Task: estimate the GGA-PBEsol result for Hf5Fe4Al [P4/mmm].
Answer: Hill-averaged Young's modulus 164.1 GPa, elastic modulus C$_{11}$ 264.0 GPa, elastic modulus C$_{12}$ 88.38 GPa, elastic modulus C$_{13}$ 138.1 GPa, elastic modulus C$_{33}$ 202.2 GPa and elastic modulus C$_{44}$ 66.45 GPa